Calculated properties

With r²SCAN+U+rVV10, we obtain for Cl6 Mn1 Na2 Rb1 in P1 a volume per atom of 26.0 Å³/atom.